{"compound": "Pd2SnO6", "space_group": "C2/m", "method": "r²SCAN+rVV10", "stiffness matrix element C46 [GPa]": 46.8}
{"compound": "FeH₂C₈O₈F₁₂", "space_group": "P1̄, triclinic", "method": "r²SCAN+U+rVV10", "stiffness matrix element C11 [GPa]": 13.5, "stiffness matrix element C12 [GPa]": 12.2, "stiffness matrix element C13 [GPa]": 7.6, "stiffness matrix element C22 [GPa]": 18.0, "stiffness matrix element C23 [GPa]": 5.0, "stiffness matrix element C33 [GPa]": 28.4}
{"compound": "Y₄SbAsTe₂", "space_group": "P2/m, monoclinic", "method": "r²SCAN+rVV10", "stiffness matrix element C46 [GPa]": 22.0}
{"compound": "SrCaPdAg", "space_group": "Amm2, orthorhombic", "method": "r²SCAN", "stiffness matrix element C44 [GPa]": 17.8, "stiffness matrix element C55 [GPa]": 24.4, "stiffness matrix element C66 [GPa]": 24.8}
{"compound": "Ag₃RhF₆", "space_group": "P2₁/c, monoclinic", "method": "r²SCAN", "stiffness matrix element C11 [GPa]": 70.4, "stiffness matrix element C12 [GPa]": 73.3, "stiffness matrix element C13 [GPa]": 52.4, "stiffness matrix element C22 [GPa]": 97.5, "stiffness matrix element C23 [GPa]": 64.0, "stiffness matrix element C33 [GPa]": 73.6}
{"compound": "Ag₉Ge₂O₈I", "space_group": "C2/m, monoclinic", "method": "r²SCAN", "stiffness matrix element C11 [GPa]": 126, "stiffness matrix element C12 [GPa]": 78.8, "stiffness matrix element C13 [GPa]": 79.4, "stiffness matrix element C22 [GPa]": 74.8, "stiffness matrix element C23 [GPa]": 59.7, "stiffness matrix element C33 [GPa]": 85.8}
{"compound": "Ca3Cu2Zn2Si4", "space_group": "Immm", "method": "r²SCAN", "stiffness matrix element C11 [GPa]": 152, "stiffness matrix element C12 [GPa]": 39.7, "stiffness matrix element C13 [GPa]": 53.1, "stiffness matrix element C22 [GPa]": 107, "stiffness matrix element C23 [GPa]": 44.0, "stiffness matrix element C33 [GPa]": 161}
{"compound": "Mn₂TeSe₃", "space_group": "Pm, monoclinic", "method": "r²SCAN+rVV10", "stiffness matrix element C46 [GPa]": -6.7}
{"compound": "Pd₂Au₂Zn₃", "space_group": "C2/m, monoclinic", "method": "r²SCAN", "stiffness matrix element C44 [GPa]": 75.8, "stiffness matrix element C55 [GPa]": 26.4, "stiffness matrix element C66 [GPa]": 55.0, "stiffness matrix element C15 [GPa]": -13.1, "stiffness matrix element C25 [GPa]": -17.7, "stiffness matrix element C35 [GPa]": 4.8}
{"compound": "Ti6PtBi2", "space_group": "P-62m", "method": "r²SCAN", "stiffness matrix element C11 [GPa]": 175, "stiffness matrix element C12 [GPa]": 104, "stiffness matrix element C13 [GPa]": 74.7, "stiffness matrix element C33 [GPa]": 123, "stiffness matrix element C44 [GPa]": 62.9}
{"compound": "Mn₆O₁₁F", "space_group": "C2, monoclinic", "method": "r²SCAN+U", "stiffness matrix element C44 [GPa]": 77.0, "stiffness matrix element C55 [GPa]": 161, "stiffness matrix element C66 [GPa]": 77.9, "stiffness matrix element C15 [GPa]": -17.6, "stiffness matrix element C25 [GPa]": 56.2, "stiffness matrix element C35 [GPa]": -14.6}
{"compound": "Mg2Rh3Ge2", "space_group": "R3m", "method": "r²SCAN", "stiffness matrix element C11 [GPa]": 234, "stiffness matrix element C12 [GPa]": 106, "stiffness matrix element C13 [GPa]": 93.0, "stiffness matrix element C33 [GPa]": 203, "stiffness matrix element C44 [GPa]": 46.4, "stiffness matrix element C14 [GPa]": 2.4}